Computed values

- Zn$_3$InMnO$_6$ (Cm, No. 8): PBE+U volume of the conventional unit cell (22 atoms) 272.6 Å³
- Li$_2$SrI$_4$ (C2/m, No. 12): WC volume of the conventional unit cell (Z = 2) 529.1 Å³
- In5P4Sb (Cm): PET-OMAD-S (machine-learned potential) volume of the unit cell 539.7 Å³, number of formula units Z 2, volume per atom 26.98 Å³
- GeB$_2$Te (I$\bar{4}$2d, No. 122): r²SCAN volume of the conventional unit cell (16 atoms) 257.9 Å³
- face-centered cubic thallium metal: GGA-PBEsol cell volume V 112.1 Å³, number of atoms in the cell 4
- SnPbSi$_2$O$_8$ (Cmm2, No. 35): HSE volume of the conventional unit cell 243.1 Å³, number of formula units Z 2, volume per atom 10.13 Å³
- Sc$_5$ZrCu$_4$ (P4/mmm, No. 123): r²SCAN cell volume 183.2 Å³, number of atoms in the cell 10
- Na$_4$VSiF$_{12}$ (R$\bar{3}$m, No. 166): MACE-MPA-0 (machine-learned potential) conventional cell volume (hexagonal axes) 731.7 Å³, number of atoms in the cell 54, volume per atom 13.55 Å³
- Pd$_5$TlTe (P4/mmm, No. 123): r²SCAN+rVV10 cell volume 124.1 Å³, number of atoms in the cell 7
- CaRuCoSi$_2$ (I$\bar{4}$m2, No. 119): MACE-MPA-0 (machine-learned potential) cell volume V (Z = 2) 161.9 Å³, volume per atom 16.19 Å³
- Fe$_6$MnPt (P4/mmm, No. 123): GGA-PBEsol unit-cell volume 93.11 Å³, number of atoms in the cell 8
- B2 AgCd: GGA-PBE unit-cell volume (2 atoms) 38.88 Å³, volume per atom 19.44 Å³
- YZrPtPd (F-43m): GGA-PBEsol volume of the conventional unit cell (16 atoms) 308.6 Å³
- MoGaAl$_4$ (P6$_3$22, No. 182): r²SCAN unit cell volume (12 atoms) 181.6 Å³
- CoP (Pnma): MACE-MPA-0 (machine-learned potential) cell volume V (Z = 4) 90.59 Å³
- Li$_2$FeCl$_4$ (lithium iron(II) chloride) (Imma, No. 74): r²SCAN unit-cell volume (28 atoms) 555.8 Å³
- Ag$_2$SiSeTe$_2$ (Cmc2$_1$, No. 36): GGA-PBEsol volume of the conventional unit cell (Z = 4) 657.8 Å³, volume per atom 27.41 Å³
- CdAl$_4$Sb$_4$S (R3m, No. 160): WC volume of the conventional unit cell (hexagonal axes, Z = 3) 855.8 Å³, volume per atom 28.53 Å³
- Th$_4$N$_2$Bi$_2$SO (C222, No. 21): OFR2 unit cell volume (20 atoms) 456.7 Å³
- ordered Mg$_{0.5}$Cd$_{0.5}$Te (P4/mmm, No. 123): TM unit cell volume (4 atoms) 106.0 Å³
- Pb$_4$CGe$_3$ (Amm2, No. 38): GGA-PBE unit cell volume 480.9 Å³, number of atoms in the cell 16
- BeZn$_5$S$_4$Te$_2$ (P3m1, No. 156): r²SCAN cell volume 257.7 Å³, number of atoms in the cell 12, volume per atom 21.48 Å³
- TiCoCuIr (F$\bar{4}$3m, No. 216): LDA volume of the conventional unit cell 198.3 Å³, number of atoms in the cell 16
- La$_4$Au$_2$O (I4/mmm, No. 139): r²SCAN unit cell volume (Z = 2) 379.4 Å³